Simulation summary

compound  space group  system  functional  near-Fermi-level density of states (DOS, window half-width ≈ 0.4 eV) [states/eV per atom]
Pt3Bi2Se2  I2_13  substitutional lead on the platinum site (PbPt), substituted fraction x = 1/12  DFT-PBEsol  0.320